Formula & Symmetry & Method & Result & expt. \\
\hline
monoclinic CoCa2PoO6 & P21/c, no. 14 & hybrid DFT (HSE06) & calculated least direct gap 1.51 eV; calculated band gap with spin-orbit coupling 1.54 eV & - \\
trigonal CrMgCsCl6 & P312, no. 149 & hybrid DFT (HSE06) & calculated least direct gap 4.18 eV & - \\
PtBr3 & R-3 & hybrid DFT (HSE06) & calculated least direct gap 1.77 eV; calculated band gap with spin-orbit coupling 1.64 eV; calculated least direct gap with spin-orbit coupling 1.64 eV & - \\
CaZn(CO3)2 & R-3 & hybrid DFT (HSE06) & calculated least direct gap 7.12 eV & - \\
triclinic Nb7O13 & P-1, no. 2 & hybrid DFT (HSE06) & calculated least direct gap 0.40 eV & - \\
orthorhombic AuBa2P & Cmcm, no. 63 & hybrid DFT (HSE06) & calculated least direct gap 1.02 eV & - \\
Zn2TiO4 & P4322 & r2SCANh & calculated least direct gap 3.79 eV; density 5.38 g/cm³; energy above competing phases 9 meV/atom & Zn2TiO4 (cubic inverse spinel, Fd-3m): optical gap 3.44 eV (direct Tauc plot, phase assigned within multiphase powder, diffuse reflectance Tauc plot); Zn2TiO4 (spinel, Fd-3m): density 5.33 g/cm³ (X-ray density) \\
Fr2RbEuCl6 & R-3m & hybrid DFT (HSE06) & calculated least direct gap 2.80 eV & - \\
C18H11F & P21 & hybrid DFT (HSE06) & calculated least direct gap 2.34 eV; calculated band gap with spin-orbit coupling 2.30 eV & - \\
NaNbSiO5 & P21/c & hybrid DFT (HSE06) & calculated least direct gap 5.04 eV & - \\
monoclinic WZnO4 & C2/c, no. 15 & hybrid DFT (HSE06) & calculated least direct gap 5.00 eV; calculated band gap with spin-orbit coupling 4.69 eV; calculated least direct gap with spin-orbit coupling 5.00 eV & - \\
monoclinic C10H22Cl4N2Pd & P21/c, no. 14 & hybrid DFT (HSE06) & calculated least direct gap 3.63 eV; calculated band gap with spin-orbit coupling 3.50 eV & - \\